Calculated properties

Q: What does DFT-PBEsol give for Na3MoO4Cl in P4/nmm, #129?
A: The calculated Eg^dir is 4.39 eV.